orthorhombic Fe2 Pt3 Rh1 [Cmmm] by DFT-r2SCAN => log moment slope with log volume 0.60, hydrostatic bulk modulus 230 GPa